Simulation summary

| Formula | Space group | Method | Result |
|---|---|---|---|
| Sc4Ga3PN8 | Pm, monoclinic | GGA-PBE | unit cell volume 204.1 Å³; number of atoms in the cell 16 |
| TiPdZnAl | F-43m | HSE | unit cell volume 238.6 Å³; number of atoms in the cell 16; volume per atom 14.91 Å³ |
| Ba4YBiO8 | Cmmm | GGA-PBEsol | unit cell volume (Z = 2) 488.2 Å³; volume per atom 17.43 Å³ |
| Ti5NbC3 | C2/m, monoclinic | r²SCAN | unit cell volume (36 atoms) 479.9 Å³; volume per atom 13.33 Å³ |
| HfPd2 | I4/mmm, tetragonal | r²SCAN | unit cell volume 100.7 Å³; number of formula units Z 2 |
| Ta2WMo3P2 | Fmm2, orthorhombic | r²SCAN | unit cell volume 960.6 Å³; number of formula units Z 8 |
| NaPt2AlO6 | Cmcm, orthorhombic | r²SCAN+rVV10 | unit cell volume (Z = 4) 514.0 Å³ |
| LaRhGe3 | I4mm, tetragonal | PET-OMat-S (machine-learned potential) | unit cell volume 202.7 Å³; number of atoms in the cell 10 |
| UNI | P4/nmm | r²SCAN+rVV10 | unit cell volume (Z = 2) 143.9 Å³; volume per atom 23.99 Å³ |
| TiAu3 | R-3m | MACE-MPA-0 (machine-learned potential) | unit cell volume (hexagonal axes) 213.3 Å³; number of atoms in the cell 12 |
| Si2VMo2N5 | R3m, rhombohedral | PET-OMAD-S (machine-learned potential) | unit cell volume (hexagonal axes, Z = 3) 262.3 Å³; volume per atom 8.742 Å³ |
| InBiS2 | R-3m, rhombohedral | MACE-MPA-0 (machine-learned potential) | unit cell volume (hexagonal axes) 312.5 Å³; number of formula units Z 3; volume per atom 26.04 Å³ |
| Cu3Sn4I | P-3m1, trigonal | r²SCAN+rVV10 | unit cell volume 183.1 Å³; number of atoms in the cell 8 |
| V7O15 | P1, triclinic | r²SCAN+U | unit cell volume (22 atoms) 315.3 Å³ |
| La2NiZn | P2_1/m, monoclinic | r²SCAN+rVV10 | unit cell volume 197.8 Å³; number of formula units Z 2 |
| zinc-blende SiGe | F-43m | r²SCAN | unit cell volume 170.4 Å³; number of formula units Z 4 |